DFT results

Calculations on monoclinic NaBa2InBi4 (Cm, monoclinic) with DFT (r2SCAN) yield a unit cell volume (16 atoms) of 569.6 Å³.
Calculations on orthorhombic Ta3W6NbMo2 (Immm, orthorhombic) with PET-OMat-S (machine-learned potential) yield a unit cell volume of 400.4 Å³ and a number of formula units Z of 2.
With DFT (r2SCAN), we obtain for ZrFe5Si3 (Pnma) a unit cell volume (Z = 4) of 464.4 Å³.
With r2SCAN+rVV10, we obtain for NF3 (P63mc) a unit cell volume (8 atoms) of 108.0 Å³.
Calculations on MnP-type WP (Pnma, orthorhombic) with hybrid DFT (HSE06) yield a unit cell volume of 114.7 Å³, a number of atoms in the cell of 8 and a volume per atom of 14.33 Å³.
Calculations on Rb2AuCd (R3m) with vdW-DF3-opt2 yield a unit cell volume (hexagonal axes) of 537.0 Å³ and a number of atoms in the cell of 12.
With r2SCAN+rVV10, we obtain for tetragonal ZnMo2S7 (P-421m, tetragonal) a unit cell volume of 557.2 Å³ and a number of formula units Z of 2.
With DFT (r2SCAN), we obtain for orthorhombic ReIrAl4 (Cmmm, orthorhombic) a unit cell volume of 168.2 Å³ and a number of formula units Z of 2.
With DFT (r2SCAN), we obtain for trigonal InAlAsSb (P3m1, trigonal) a unit cell volume of 230.5 Å³ and a number of formula units Z of 2.
With PET-OMAD-S (machine-learned potential), we obtain for trigonal ScInN2 (P3m1, trigonal) a unit cell volume of 59.07 Å³ and a number of formula units Z of 1.
Calculations on monoclinic Cu2Al2SSe3 (C2, monoclinic) with DFT (r2SCAN) yield a unit cell volume of 331.8 Å³, a number of formula units Z of 2 and a volume per atom of 20.74 Å³.
Calculations on trigonal ZnRhIO6 (P312, trigonal) with DFT (r2SCAN) yield a unit cell volume (9 atoms) of 100.5 Å³.